Computed values

We ran r2SCAN+rVV10 on KYTe2 (R-3m) and found that its average phonon frequency of the K atoms is 115 1/cm, its average phonon frequency of the Y atoms is 128 1/cm and its average phonon frequency of the Te atoms is 95 1/cm. When Ce2 O4 Si1 Te1 (Pbcm) is calculated with r2SCAN+U, the average phonon frequency of the Ce atoms is 119 1/cm, the average phonon frequency of the Si atoms is 570 1/cm, the average phonon frequency of the O atoms is 452 1/cm and the average phonon frequency of the Te atoms is 102 1/cm.